We ran PET-OMAD-S (machine-learned potential) on GeIn2Te4 in I-4m2 and found that its conventional cell volume (Z = 2) is 412.6 Å³.
We ran r2SCAN+rVV10 on rhombohedral LaBa₃P₃ in R3c and found that its cell volume V (hexagonal axes, Z = 6) is 1309 Å³ and its volume per atom is 31.16 Å³.
We ran PBEsol on hexagonal InGaO3 in P63/mmc and found that its unit-cell volume (10 atoms) is 115.5 Å³.
When C7H6FNO4 in C2/c is calculated with r2SCAN+rVV10, the volume of the conventional unit cell is 729.6 Å³ and the number of atoms in the cell is 76.
When TiNiSi-type PtTiGe is calculated with r2SCAN, the conventional cell volume is 186.7 Å³ and the number of atoms in the cell is 12.
When monoclinic Pd₃RhGe₄ in Pm is calculated with r2SCAN, the unit cell volume is 126.6 Å³ and the number of formula units Z is 1.
We ran PBE on trigonal AgSb in P3m1 and found that its conventional cell volume is 94.04 Å³ and its number of atoms in the cell is 4.
When trigonal Cu₆ScSi₂ in P3̄m1 is calculated with r2SCAN, the conventional cell volume (Z = 1) is 118.5 Å³.